First-principles data

BAl<sub>2</sub>Sb<sub>3</sub> (No. 119) by SevenNet-l3i5 (machine-learned potential) => unit-cell volume (Z = 2) 311.9 Å³
Hf<sub>2</sub>Cr<sub>3</sub>Fe (No. 166) by r²SCAN => unit cell volume (hexagonal axes) 259.0 Å³, number of atoms in the cell 18
Y<sub>2</sub>CuIr (No. 123) by GGA-PBEsol => conventional cell volume 78.54 Å³, number of atoms in the cell 4
BaCuTeF (No. 129) by vdW-DF2 => unit cell volume 203.4 Å³, number of atoms in the cell 8, volume per atom 25.43 Å³
Zr5Sn2Si (I4/mcm) by r²SCAN => unit cell volume (32 atoms) 679.0 Å³
MgZr<sub>3</sub>PdPt<sub>2</sub>In<sub>2</sub> (No. 38) by r²SCAN => cell volume V (18 atoms) 347.0 Å³
Hf3N (R-3c) by GGA-PBEsol => volume of the conventional unit cell (hexagonal axes) 406.3 Å³, number of formula units Z 6
PtCuAl<sub>2</sub> (No. 119) by r²SCAN => volume of the conventional unit cell (8 atoms) 109.5 Å³
CaAg<sub>3</sub>In<sub>2</sub> (No. 63) by r²SCAN => cell volume V 552.5 Å³, number of formula units Z 4
marcasite-type RuN<sub>2</sub> by MS-B86bl => cell volume 54.14 Å³, number of formula units Z 2
NiAl<sub>5</sub> (No. 123) by MACE-MPA-0 (machine-learned potential) => volume of the unit cell (Z = 1) 89.98 Å³
NaGaIrO5 (C2/c) by r2SCAN+rVV10 => unit cell volume 382.7 Å³, number of atoms in the cell 32, volume per atom 11.96 Å³
Ba<sub>2</sub>NiPtO<sub>6</sub> (No. 156) by CHGNet 0.3.0+D3(BJ) (machine-learned potential) (remark: doubtful) => volume of the unit cell (10 atoms) 142.7 Å³
HfZr<sub>2</sub>C (No. 15) by r²SCAN => unit-cell volume (Z = 4) 302.7 Å³
NaZnCoH<sub>6</sub> (No. 149) by SevenNet-0+D3(BJ) (machine-learned potential) => unit cell volume (9 atoms) 77.40 Å³
PdIn (No. 221) by PET-OMat-S (machine-learned potential) => unit-cell volume (2 atoms) 36.19 Å³, volume per atom 18.09 Å³
VInB<sub>2</sub>O<sub>6</sub> (No. 148) by GGA-PBE => cell volume V (hexagonal axes, 30 atoms) 300.7 Å³
HfNiB4 (Cmmm) by r²SCAN => conventional cell volume (24 atoms) 209.0 Å³
ZrNi<sub>3</sub>P<sub>2</sub> (No. 12) by r²SCAN => cell volume V 451.1 Å³, number of formula units Z 6
NaMn<sub>2</sub>F<sub>6</sub> (No. 150) by PBE+U => unit-cell volume 357.8 Å³, number of atoms in the cell 27, volume per atom 13.25 Å³
Au<sub>2</sub>ZnSiS<sub>2</sub>Te<sub>2</sub> (No. 5) by TM (remark: doubtful: the cell isn't fully relaxed) => unit cell volume (16 atoms) 411.0 Å³
La<sub>2</sub>AlSi (No. 26) by GGA-PBEsol => unit-cell volume (8 atoms) 210.8 Å³
TiNbV (No. 129) by r²SCAN => cell volume (6 atoms) 99.66 Å³
Ga<sub>4</sub>AlP<sub>4</sub>As (No. 44) by MACE-MPA-0 (machine-learned potential) => unit cell volume 427.2 Å³, number of formula units Z 2